DFT results

HSE predicts that rhombohedral perovskite potassium niobium oxide has a theoretical E<sub>g</sub> of 3.67 eV.
r2SCAN+rVV10 gives BaAu2Zn2 in I4/mmm a crystallographic density D<sub>x</sub> of 9.83 g/cc, an energy relative to competing phases of 18 meV atom⁻¹, an atomization energy per atom of 3.16 eV per atom and an electronic DOS g(E<sub>F</sub>) of 0.40 per eV per atom.
r²SCAN gives Y<sub>6</sub>Ru<sub>5</sub>Cu in Cmmm, orthorhombic a theoretical E<sub>g</sub> of 0.00 eV.
r2SCAN+rVV10 gives CsSb2 in C2/m an effective hole mass along a direction tilted 2° from the c axis of 0.50 m_e, a m*<sub>h</sub>,b of 1.4 m_e and a valence-band hole effective mass at an angle of 2° to the reciprocal axis a* of 2.5 m_e.
r2SCAN+rVV10 gives La<sub>4</sub>RhSe<sub>2</sub>S in P2/m, monoclinic a PDOS(E<sub>F</sub>) of lanthanum 5d orbitals per eV per atom of La of 1.00, a PDOS(E<sub>F</sub>) of lanthanum 4f orbitals per eV per atom of La of 0.10, a PDOS(E<sub>F</sub>) of rhodium 4d orbitals per eV per atom of Rh of 0.30, a PDOS(E<sub>F</sub>) of selenium 4p orbitals per eV per atom of Se of 0.064 and a PDOS(E<sub>F</sub>) of sulfur 3p orbitals per eV per atom of S of 0.056.
r²SCAN predicts that Ta<sub>2</sub>V<sub>3</sub>Mo<sub>4</sub> in C2/m, monoclinic has an electronic DOS at the Fermi energy of 0.87 per eV per atom.
LDA gives Hf<sub>2</sub>TaS<sub>5</sub>Te in Cm, monoclinic a D(E) averaged from about 0.2 eV below to about 0.2 eV above E<sub>F</sub> of 0.345 states/eV per atom.
r²SCAN predicts that K<sub>3</sub>Cd<sub>2</sub>SbO<sub>6</sub> in C2/m, monoclinic has a conduction-band effective mass along a of 0.32 m_e, an electron mass parallel to the b-axis of 0.32 m_e and a m<sub>e</sub>* (⊥ ab) of 0.44 m_e.